First-principles data

With PBEsol+DMFT, we obtain for MgO5PdSr2 [Immm, no. 71] a highest long-lived on-site d-electron moment in the paramagnetic (PM) phase of 0.008 Bohr magnetons and an instantaneous d-shell moment (maximum over sites) of 1.097 Bohr magnetons.
With r²SCAN+rVV10 with HSE06 band edges, we obtain for a Li-on-Cd substitution in AgCdInS3 [Cm, no. 8] (under the most favorable growth conditions for the defect) (remark: further charges may be stable) a formation energy (charge -1, Fermi level at VBM) of 0.93 eV.
With hybrid DFT (HSE06), we obtain for a Pm-on-Cd substitution in Cd2MgTe3 [Cc, no. 9] (Wyckoff position 4a (0.0, 0.25, 0.5)) (remark: 4f levels left out) a (+/0) CTL above the VBM of 2.12 eV and a (+/0) CTL below the CBM of 0.02 eV.
Calculations on ordered Sc2Te0.5Se2.5 [C2, no. 5] with DFT (r2SCAN) yield a formation energy from the elements of -1.8 eV/atom.
With DFT (r2SCAN), we obtain for Hf3InMn2 [P4/mmm, no. 123] (remark: metallic, and in good metals electrons carry most of the heat) a ratio of bulk to shear moduli (K/G) of 1.98, a longitudinal sound velocity of 4.46 km s⁻¹, a transverse wave speed cT of 2.45 km s⁻¹, a Debye velocity of 2.73 km s⁻¹, a T_Debye of 312 K and a glass limit of κ_lat of 0.77 W/(m K).
With r²SCAN+rVV10 with HSE06 band edges, we obtain for Fd-3m Ge(110) on Cmm2 V2MoO8(010) a band offset VBM(film) − VBM(substrate) of 1.52 eV and a band offset CBM(film) − CBM(substrate) of 0.25 eV.
Calculations on AsCl2Pr3S5(010) [Cc, no. 9] (terminated by half a plane of S, with 2 Cl, As, 3 Pr, half a plane of S and 3 S beneath, from the bulk band edges) with hybrid DFT (HSE06) (remark: 4f levels left out) yield a surface electron affinity (EA) of 3.1 eV.
Calculations on neutral interstitial O in PtRu [P4/mmm, no. 123] (32-atom supercell) with DFT (r2SCAN) yield a largest host-atom relaxation distance of 0.218 Å.